trinickel phosphide [Pnma] was studied in r²SCAN, where its phosphorus electric field gradient (Vzz) equals 2.62 ×10²¹ V/m² and its P-site field-gradient asymmetry parameter equals 0.30.
Cs₃In₂Br₉ [P6₃/mmc] was studied in r2SCAN+rVV10, where its first-order pressure coefficient of the electronic gap equals -112 meV/GPa, its theoretical volume deformation potential of the band gap aV equals 1.72 eV, its theoretical direct-gap volume deformation potential aV equals 1.72 eV and its K equals 15.4 GPa.
Within PET-OMAD-S (machine-learned potential), Rb₂SiH₆ [Fm3̄m] (-3% equibiaxial strain in (111)) is found to have a mean atomic volume of 14 Å^3/atom.
Within r2SCAN+U, K₃Cr(OH)₆ [R3̄c] is found to have an incompressibility of 32 GPa.